Computed values

r²SCAN+rVV10 with HSE06 band edges predicts that praseodymium incorporated on the gallium sublattice in Ga2 Se2 Te1 (I41md, No. 109) (in the growth that favours it most) has a formation energy with Fermi level at valence band top (charge +1) of 1.50 eV, a formation energy with Fermi level at valence band top (charge 0) of 1.83 eV, a formation energy with Fermi level at valence band top (charge -1) of 4.08 eV and a formation energy with Fermi level at valence band top (charge -2) of 6.04 eV.
r²SCAN with HSE06 band edges predicts that interstitial O in ε-Ag2V4O11 (C2/m) (in equilibrium with the phases into which the crystal would decompose) (remark: further charges may be stable) has a formation energy with Fermi level at valence band top (charge +1) of 0.95 eV, a formation energy with Fermi level at valence band top (charge 0) of 1.98 eV and a formation energy with Fermi level at valence band top (charge -2) of 5.50 eV.
r²SCAN with HSE06 band edges predicts that a sulfur self-interstitial in Ag2 S3 Te1 (Cc, No. 9) (in the growth that favours it most) has a formation energy with Fermi level at valence band top (charge +2) of 0.20 eV, a formation energy with Fermi level at valence band top (charge +1) of 0.38 eV, a formation energy with Fermi level at valence band top (charge 0) of 1.15 eV, a formation energy with Fermi level at valence band top (charge -1) of 2.68 eV and a formation energy with Fermi level at valence band top (charge -2) of 4.87 eV.
r²SCAN with HSE06 band edges predicts that hydrogen at an interstitial site in As1 P1 Si1 Zn1 (Cc, No. 9) (in the growth that favours it most) has a formation energy with Fermi level at valence band top (charge +1) of 0.94 eV and a formation energy with Fermi level at valence band top (charge -1) of 2.99 eV.
r²SCAN+rVV10 with HSE06 band edges predicts that hydrogen at an interstitial site in guanajuatite (Bi2Se3) (in the growth that favours it most) has a formation energy with Fermi level at valence band top (charge +1) of 0.16 eV and a formation energy with Fermi level at valence band top (charge -1) of 2.53 eV.
r²SCAN+rVV10 with HSE06 band edges gives lithium at an interstitial site in black P (in the growth that favours it most) a formation energy with Fermi level at valence band top (charge +1) of 0.76 eV and a formation energy with Fermi level at valence band top (charge 0) of 1.15 eV.
r²SCAN with HSE06 band edges predicts that interstitial Tl in TlCd(NO2)3 (R3) (in equilibrium with the phases into which the crystal would decompose) has a formation energy with Fermi level at valence band top (charge +1) of 0.93 eV and a formation energy with Fermi level at valence band top (charge 0) of 3.44 eV.
r²SCAN with HSE06 band edges predicts that a missing arsenic atom in As7 Ga8 P1 (F-43m, No. 216) (site 4a at 0 0 0, in the growth that favours it most) (remark: further charges may be stable) has a formation energy with Fermi level at valence band top (charge +3) of 2.03 eV, a formation energy with Fermi level at valence band top (charge +2) of 2.08 eV, a formation energy with Fermi level at valence band top (charge +1) of 1.91 eV and a formation energy with Fermi level at valence band top (charge 0) of 3.40 eV.
r²SCAN with HSE06 band edges predicts that aluminum incorporated on the germanium sublattice in Cu1 Ge1 P1 S1 (R3m, No. 160) (in the growth that favours it most) has a formation energy with Fermi level at valence band top (charge 0) of 0.99 eV and a formation energy with Fermi level at valence band top (charge -1) of 1.03 eV.
r²SCAN with HSE06 band edges gives a missing fluorine atom in As1 F6 Li1 (R-3, No. 148) (in the growth that favours it most) a formation energy with Fermi level at valence band top (charge +1) of -3.14 eV, a formation energy with Fermi level at valence band top (charge 0) of 1.56 eV and a formation energy with Fermi level at valence band top (charge -1) of 7.34 eV.
r²SCAN+rVV10 with HSE06 band edges predicts that silicon incorporated on the phosphorus sublattice in Cu1 P10 (P-1, No. 2) (site 2i at 0.5 0.63 0.25, in the growth that favours it most) has a formation energy with Fermi level at valence band top (charge 0) of 1.54 eV and a formation energy with Fermi level at valence band top (charge -1) of 1.97 eV.
r²SCAN with HSE06 band edges gives a missing fluorine atom in Ba1 F7 P1 (P-1, No. 2) (site 2i at 0.28 0.59 0.59, in the growth that favours it most) a formation energy with Fermi level at valence band top (charge +1) of -3.80 eV, a formation energy with Fermi level at valence band top (charge 0) of 1.77 eV and a formation energy with Fermi level at valence band top (charge -1) of 6.62 eV.
r²SCAN with HSE06 band edges gives a missing nitrogen atom in Ba1 N8 O1 Si6 (Imm2, No. 44) (site 4c at 0.23 0 0.44, in the growth that favours it most) (remark: further charges may be stable) a formation energy with Fermi level at valence band top (charge +1) of -0.89 eV, a formation energy with Fermi level at valence band top (charge 0) of 2.82 eV, a formation energy with Fermi level at valence band top (charge -1) of 6.72 eV, a formation energy with Fermi level at valence band top (charge -2) of 11.64 eV and a formation energy with Fermi level at valence band top (charge -3) of 17.02 eV.
r²SCAN+rVV10 with HSE06 band edges gives a missing mercury atom in Cu2 Ge1 Hg1 Se2 Te2 (C2, No. 5) (in the growth that favours it most) a formation energy with Fermi level at valence band top (charge 0) of 1.02 eV, a formation energy with Fermi level at valence band top (charge -1) of 1.08 eV and a formation energy with Fermi level at valence band top (charge -2) of 1.33 eV.
r²SCAN with HSE06 band edges gives cerium incorporated on the zinc sublattice in S1 Se1 Zn2 (P-4m2, No. 115) (in the growth that favours it most) a formation energy with Fermi level at valence band top (charge +2) of 0.24 eV, a formation energy with Fermi level at valence band top (charge +1) of 0.25 eV, a formation energy with Fermi level at valence band top (charge 0) of 2.83 eV and a formation energy with Fermi level at valence band top (charge -1) of 5.75 eV.
r²SCAN+rVV10 with HSE06 band edges gives Li on Ca's site in Ca3AsCl3 (Pm-3m) (in the growth that favours it most) (remark: further charges may be stable) a formation energy with Fermi level at valence band top (charge 0) of 1.33 eV and a formation energy with Fermi level at valence band top (charge -1) of 1.92 eV.
r²SCAN with HSE06 band edges gives tin incorporated on the indium sublattice in Ag1 In1 S5 Zn3 (P1, No. 1) (site 1a at 1.0 0.6 0.8, in the growth that favours it most) a formation energy with Fermi level at valence band top (charge +1) of -0.79 eV and a formation energy with Fermi level at valence band top (charge -1) of 2.81 eV.
r²SCAN with HSE06 band edges gives Cd on In's site in bixbyite In2O3 (Ia-3) (site 24d at 0.28 0 0.25, in the growth that favours it most) a formation energy with Fermi level at valence band top (charge -1) of 3.03 eV.
r²SCAN with HSE06 band edges gives hydrogen at an interstitial site in Hf3 O12 Y4 (P-1, No. 2) (in the growth that favours it most) a formation energy with Fermi level at valence band top (charge +1) of -1.94 eV and a formation energy with Fermi level at valence band top (charge -1) of 5.06 eV.
r²SCAN+rVV10 with HSE06 band edges gives strontium incorporated on the gold sublattice in Au2 O10 Se3 (Cmc21, No. 36) (in equilibrium with the phases into which the crystal would decompose) (remark: further charges may be stable) a formation energy with Fermi level at valence band top (charge 0) of 2.95 eV and a formation energy with Fermi level at valence band top (charge -1) of 4.38 eV.
r²SCAN with HSE06 band edges predicts that Al on Y's site in Sr6Y2Al4O15 (C2) (in the growth that favours it most) (remark: further charges may be stable) has a formation energy with Fermi level at valence band top (charge 0) of 1.22 eV, a formation energy with Fermi level at valence band top (charge -1) of 6.78 eV and a formation energy with Fermi level at valence band top (charge -2) of 11.98 eV.
r²SCAN with HSE06 band edges predicts that indium incorporated on the cadmium sublattice in Cd2 Hg1 O3 (R-3m, No. 166) (in equilibrium with the phases into which the crystal would decompose) (remark: further charges may be stable; Its formation energy is below zero at every Fermi level, so either the crystal takes up this defect in bulk, or a competing phase that would limit it isn't listed) has a formation energy with Fermi level at valence band top (charge +1) of -1.42 eV and a formation energy with Fermi level at valence band top (charge 0) of -0.12 eV.
r²SCAN with HSE06 band edges gives holmium incorporated on the magnesium sublattice in Mg6 O8 Sn1 (Fm-3m, No. 225) (in the growth that favours it most) (remark: further charges may be stable; The perfect crystal gains by a distortion that a defect or a carrier set off in another calculation, so it is probably unstable at 0 K, and these numbers are for the undistorted form) a formation energy with Fermi level at valence band top (charge +1) of -1.62 eV and a formation energy with Fermi level at valence band top (charge -1) of 10.00 eV.
r²SCAN with HSE06 band edges gives interstitial Y in orthorhombic Y2W3O12 (Pbcn) (in the growth that favours it most) (remark: further charges may be stable) a formation energy with Fermi level at valence band top (charge +3) of -6.85 eV, a formation energy with Fermi level at valence band top (charge +2) of -3.38 eV and a formation energy with Fermi level at valence band top (charge 0) of 6.28 eV.
r²SCAN with HSE06 band edges predicts that a missing copper atom in Cu2 In1 O4 Sc1 (P-3m1, No. 164) (in the growth that favours it most) has a formation energy with Fermi level at valence band top (charge 0) of 2.03 eV and a formation energy with Fermi level at valence band top (charge -1) of 2.08 eV.
r²SCAN with HSE06 band edges gives oxygen incorporated on the phosphorus sublattice in Mg1 P2 Si1 (Pna21, No. 33) (site 4a at 0.05 0.61 0.36, in the growth that favours it most) a formation energy with Fermi level at valence band top (charge +1) of 0.91 eV, a formation energy with Fermi level at valence band top (charge 0) of 2.06 eV and a formation energy with Fermi level at valence band top (charge -1) of 3.51 eV.
r²SCAN with HSE06 band edges predicts that Os on Mg's site in LiMg4Os2H13 (P63/mmc) (site 4e at 0 0 0.15, in equilibrium with the phases into which the crystal would decompose) (remark: further charges may be stable) has a formation energy with Fermi level at valence band top (charge -2) of 10.76 eV, a formation energy with Fermi level at valence band top (charge -3) of 14.61 eV and a formation energy with Fermi level at valence band top (charge -4) of 18.34 eV.
r²SCAN with HSE06 band edges predicts that a missing cadmium atom in zinc-blende CdS (in the growth that favours it most) (remark: further charges may be stable) has a formation energy with Fermi level at valence band top (charge +4) of 0.99 eV, a formation energy with Fermi level at valence band top (charge +3) of 1.21 eV, a formation energy with Fermi level at valence band top (charge +2) of 1.25 eV, a formation energy with Fermi level at valence band top (charge 0) of 2.69 eV, a formation energy with Fermi level at valence band top (charge -1) of 3.36 eV and a formation energy with Fermi level at valence band top (charge -2) of 4.52 eV.
r²SCAN with HSE06 band edges gives a missing boron atom in o-MgB12C2 (site 8h at 0 0.09 0.68, in the growth that favours it most) a formation energy with Fermi level at valence band top (charge 0) of 4.12 eV, a formation energy with Fermi level at valence band top (charge -1) of 5.96 eV, a formation energy with Fermi level at valence band top (charge -2) of 8.49 eV and a formation energy with Fermi level at valence band top (charge -3) of 11.65 eV.
r²SCAN with HSE06 band edges predicts that N on Se's site in Cu2CdGeSeS3 (Cm) (in the growth that favours it most) has a formation energy with Fermi level at valence band top (charge 0) of 3.32 eV and a formation energy with Fermi level at valence band top (charge -1) of 3.39 eV.
r²SCAN+rVV10 with HSE06 band edges gives Se on As's site in ScAsS3 (Pnma) (in the growth that favours it most) a formation energy with Fermi level at valence band top (charge +1) of 0.36 eV, a formation energy with Fermi level at valence band top (charge 0) of 0.95 eV and a formation energy with Fermi level at valence band top (charge -1) of 1.98 eV.
r²SCAN with HSE06 band edges predicts that a missing oxygen atom in Bi2 Ca1 O4 (C2/m, No. 12) (site 4i at 0.37 0 0.04, in the growth that favours it most) has a formation energy with Fermi level at valence band top (charge +2) of -2.86 eV and a formation energy with Fermi level at valence band top (charge 0) of 1.93 eV.